Calculated properties

compound, space group, method, result
tetragonal NiSr2SbO6, I4/m, r²SCAN+U, electron mass (in the ab plane) 3.8 m_e; electron mass (along c) 1.3 m_e
triclinic Fe3Co2P6TeO24, P1, r²SCAN+U, electron mass (at 3° from [1−10]) 2.0 m_e; electron mass (at 22° from [11−1]) 2.1 m_e; electron mass (at 13° from [111]) 2.4 m_e
monoclinic LaEuAl3O7 (lanthanum europium aluminum oxide), P21, DFT-r2SCAN, electron mass (at 4° from [101]) 0.50 m_e; electron mass (along b) 0.51 m_e; electron mass (at 27° from [10−1]) 0.54 m_e
monoclinic Ca3In2NpN6 (calcium indium neptunium nitride), C2/m, DFT-r2SCAN, electron mass (normal to the bc plane) 1.9 m_e; electron mass (along b) 2.1 m_e; electron mass (along c) 3.6 m_e
triclinic C13H11NO3S, P-1, r²SCAN+rVV10, electron mass (at 4° from a) 20 m_e
monoclinic TmNaGe2O6, C2/c, DFT-r2SCAN, electron mass (at 7° from the normal to the ab plane) 0.38 m_e; electron mass (at 7° from a) 0.44 m_e; electron mass (along b) 0.50 m_e
monoclinic K2ZnS2O8, P21/c, DFT-r2SCAN, electron mass (at 10° from the normal to the ab plane) 0.54 m_e; electron mass (along b) 0.61 m_e; electron mass (at 10° from a) 0.62 m_e
monoclinic C15H20Cl2NRh, P21/m, r²SCAN+rVV10, electron mass (at 2° from [101]) 2.2 m_e; electron mass (along b) 4.2 m_e; electron mass (at 9° from [10−1]) 44 m_e
alpha-VBiPbO5, -, DFT-r2SCAN, electron mass (at 17° from c) 3.2 m_e; electron mass (at 18° from [110]) 4.2 m_e; electron mass (at 16° from [1−10]) 6.5 m_e
hexagonal RbYSe2 (rubidium yttrium selenide), P63/mmc, r²SCAN+rVV10, electron mass (in the ab plane) 0.52 m_e; electron mass (along c) 0.68 m_e
monoclinic AuInS2 (gold indium sulfide), P2/c, DFT-r2SCAN, electron mass (at 12° from the normal to the bc plane) 0.19 m_e; electron mass (at 12° from c) 0.26 m_e; electron mass (along b) 0.47 m_e
monoclinic BeIn2Br4 (beryllium indium bromide), P21/m, r²SCAN+rVV10, electron mass (along b) 0.40 m_e; electron mass (at 20° from [10−1]) 0.45 m_e; electron mass (along [101]) 0.63 m_e
monoclinic ScNa3Sb2Te6, C2/m, r²SCAN+rVV10, electron mass (along b) 0.39 m_e; electron mass (along a) 0.41 m_e; electron mass (normal to the ab plane) 3.8 m_e
rhombohedral Sr3CaIrO6 (strontium calcium iridium oxide), R-3c, DFT-r2SCAN, electron mass (in the ab plane) 4.1 m_e; electron mass (along c) 6.1 m_e